DFT results

Task: estimate the HSE06 with spin-orbit coupling result for trigonal Pb₃Ga₄O₆(PO₄)₂ (space group P321).
Answer: fraction of the CBM spin texture along a single axis (HSE06) 97 %, conduction-band-edge spin splitting calculated with HSE06 0.000 meV, HSE06 band-gap energy (SOC included) 4.35 eV, HSE06 spin splitting at the valence band maximum 24 meV, HSE06 conduction-band-edge Rashba constant 0.06 eV Å and HSE06-calculated overall uniaxial share of spin polarisation at the conduction band edge 97 %

Q: What does DFT (PBE) give for BaAu4Bi2 (space group R-3m) (+1% biaxial strain in the (0001) plane)?
A: The relative change in the (0001) interplanar spacing is -1.101 %.

Q: What does PET-OMAD-S (machine-learned potential) give for HfTi2C3 (space group I4/mmm)?
A: The elastic modulus C44 is 138.1 GPa, the Poisson's ratio from the Hill-averaged bulk and shear moduli is 0.225, the polycrystalline longitudinal elastic wave velocity vl is 7.605 km s⁻¹, the polycrystalline transverse sound velocity is 4.530 km s⁻¹ and the Debye temperature ΘD from the average sound velocity is 675.6 K.

Task: estimate the PBE+D3(BJ) result for a sheet of Sb2SSeTe (space group R3m) (2 layers).
Answer: cleavage energy Ecl 0.51 J/m2